{"formula": "FeNiSi₄", "sg": "R3̄m, #166", "xc": "DFT-r2SCAN", "remark": "metallic, and in good metals electrons carry most of the heat", "ratio of bulk modulus to shear modulus": 2.52, "longitudinal sound velocity vL [km s⁻¹]": 7.62, "transverse speed of sound [km s⁻¹]": 3.88, "mean sound velocity vm [km s⁻¹]": 4.35, "characteristic Debye temperature Θ [K]": 554, "κL,min [W/mK]": 1.6}
{"formula": "Al₂RuTi", "sg": "F4̄3m, #216", "xc": "DFT-r2SCAN", "ratio of bulk modulus to shear modulus": 2.77, "longitudinal sound velocity vL [km s⁻¹]": 6.62, "transverse speed of sound [km s⁻¹]": 3.27, "mean sound velocity vm [km s⁻¹]": 3.67, "characteristic Debye temperature Θ [K]": 450, "κL,min [W/mK]": 1.2}
{"formula": "La2Al3Ge2", "sg": "C2/m", "xc": "DFT-r2SCAN", "remark": "metallic, and in good metals electrons carry most of the heat", "ratio of bulk modulus to shear modulus": 1.52, "longitudinal sound velocity vL [km s⁻¹]": 5.02, "transverse speed of sound [km s⁻¹]": 2.97, "mean sound velocity vm [km s⁻¹]": 3.29, "characteristic Debye temperature Θ [K]": 347, "κL,min [W/mK]": 0.77}
{"formula": "Au₂Ga₄Mg₃", "sg": "C2/m, #12", "xc": "DFT-r2SCAN", "remark": "metallic, and in good metals electrons carry most of the heat", "ratio of bulk modulus to shear modulus": 3.44, "longitudinal sound velocity vL [km s⁻¹]": 3.66, "transverse speed of sound [km s⁻¹]": 1.68, "mean sound velocity vm [km s⁻¹]": 1.89, "characteristic Debye temperature Θ [K]": 213, "κL,min [W/mK]": 0.56}
{"formula": "Al₂CaSe₄", "sg": "Cccm, #66", "xc": "r2SCAN+rVV10", "ratio of bulk modulus to shear modulus": 1.74, "longitudinal sound velocity vL [km s⁻¹]": 4.27, "transverse speed of sound [km s⁻¹]": 2.43, "mean sound velocity vm [km s⁻¹]": 2.71, "characteristic Debye temperature Θ [K]": 276, "κL,min [W/mK]": 0.60}
{"formula": "AgRh₅Zn₆", "sg": "Immm, #71", "xc": "DFT-r2SCAN", "remark": "metallic, and in good metals electrons carry most of the heat", "ratio of bulk modulus to shear modulus": 2.43, "longitudinal sound velocity vL [km s⁻¹]": 5.18, "transverse speed of sound [km s⁻¹]": 2.67, "mean sound velocity vm [km s⁻¹]": 2.99, "characteristic Debye temperature Θ [K]": 373, "κL,min [W/mK]": 1.0}
{"formula": "GaInMg", "sg": "F4̄3m, #216", "xc": "DFT-r2SCAN", "remark": "metallic, and in good metals electrons carry most of the heat", "ratio of bulk modulus to shear modulus": 1.89, "longitudinal sound velocity vL [km s⁻¹]": 4.13, "transverse speed of sound [km s⁻¹]": 2.30, "mean sound velocity vm [km s⁻¹]": 2.56, "characteristic Debye temperature Θ [K]": 270, "κL,min [W/mK]": 0.61}
{"formula": "AgIrLa₄", "sg": "F4̄3m, #216", "xc": "DFT-r2SCAN", "remark": "metallic, and in good metals electrons carry most of the heat", "ratio of bulk modulus to shear modulus": 8.59, "longitudinal sound velocity vL [km s⁻¹]": 2.72, "transverse speed of sound [km s⁻¹]": 0.86, "mean sound velocity vm [km s⁻¹]": 0.98, "characteristic Debye temperature Θ [K]": 95, "κL,min [W/mK]": 0.26}